{"formula": "Zn₁₂SbAs₇O₂₄", "sg": "P1", "xc": "GGA-PBEsol", "mass density [g cm⁻³]": 4.391, "avg. NN distance rNN [Å]": 1.845, "unit-cell edge length a [Å]": 5.198, "b-axis lattice constant [Å]": 8.294, "lattice parameter c [Å]": 16.06, "mean As–neighbor distance (3 nearest neighbors) [Å]": 1.791}